Q: What does PBEsol give for Mg<sub>7</sub>PTe<sub>8</sub> (Cm, No. 8) (distant pair)?
A: The energy of the pair relative to the two isolated defects is -0.334 eV.

Task: estimate the r2SCAN result for Sr<sub>5</sub>LuO<sub>12</sub> (Cm, No. 8) (near configuration) (remark: doubtful: it includes the strain energy of another functional's geometry).
Answer: energy of the pair relative to the two isolated defects -0.171 eV

Task: estimate the r2SCAN+SOC result for Sr2Ga6Al7Si (Immm) (close pair) (remark: doubtful: it includes the strain energy of another functional's geometry).
Answer: energy of the pair relative to the two isolated defects 0.220 eV

Q: What does TM give for Ru4BeSn7 (Cm) (close pair) (remark: doubtful: it includes the strain energy of another functional's geometry)?
A: The energy of the pair relative to the two isolated defects is -0.270 eV.

Q: What does r2SCAN+D3(BJ) give for Mg<sub>2</sub>Zn<sub>4</sub>S<sub>5</sub>N (Cm, No. 8) (pair in the middle configuration)?
A: The energy of the pair relative to the two isolated defects is -0.242 eV.

Q: What does r2SCAN+SOC give for YIn<sub>7</sub>P<sub>8</sub> (Fmmm, No. 69) (near configuration) (remark: doubtful)?
A: The energy of the pair relative to the two isolated defects is -0.081 eV.

Task: estimate the vdW-DF2 result for Y<sub>6</sub>Li<sub>2</sub>Cu<sub>10</sub>Sn<sub>3</sub>Ge<sub>9</sub> (P2, No. 3) (distant pair) (remark: doubtful: it includes the strain energy of another functional's geometry).
Answer: energy of the pair relative to the two isolated defects -0.139 eV